First-principles data

zinc-blende ZnO | PET-OMat-S (machine-learned potential) | conventional cell volume (Z = 4): 99.16 Å³
InF3 in R-3c | r2SCAN meta-GGA | volume of the conventional unit cell (hexagonal axes, Z = 6): 354.7 Å³ | volume per atom: 14.78 Å³
In3 N2 in R-3m | HSE06+D3(BJ) | unit cell volume (hexagonal axes, 15 atoms): 218.8 Å³ | volume per atom: 14.58 Å³
Ba1 Ni1 O3 in Pm-3m | r2SCAN meta-GGA | unit-cell volume (5 atoms): 60.00 Å³ | volume per atom: 12.00 Å³
Ca3MgO8 in R-3 | HSE06 hybrid DFT | unit-cell volume (hexagonal axes, Z = 3): 438.9 Å³
LiPdGa2 in Fm-3m | DFT (PBE) | cell volume: 236.7 Å³ | number of atoms in the cell: 16
K2PtP2 in Cmcm | r2SCAN+rVV10 | cell volume V: 534.0 Å³ | number of atoms in the cell: 20
Hf3SiO8 in I-42m | DFT (PBEsol) | cell volume V (Z = 2): 251.5 Å³
B3 Cs1 Ge1 O7 in Pna21 | LAK | unit cell volume: 664.3 Å³ | number of formula units Z: 4
Ba1 Cd1 O6 Ti2 in Fm-3m | HSE06 hybrid DFT | unit cell volume (40 atoms): 478.0 Å³ | volume per atom: 11.95 Å³
Ba1 Ca1 Cu1 Ga1 in R3m | DFT (PBEsol) | conventional cell volume (hexagonal axes): 371.7 Å³ | number of formula units Z: 3
Al3 Ca1 Ge2 La2 Pt1 in Amm2 | AM05 | volume of the unit cell: 382.4 Å³ | number of formula units Z: 2